Computed values

RbTiSeS2 (P-1) by r2SCAN+rVV10 -> rubidium 4p occupation number per atom 6.0, DOS-weighted average of E − E_VBM over occupied Rb 4p states -10.53 eV, titanium 3d occupation number per atom 2.6, selenium 4p occupation number per atom 4.5, DOS-weighted average of E − E_VBM over occupied Se 4p states -2.21 eV, sulfur 3p occupation number per atom 4.7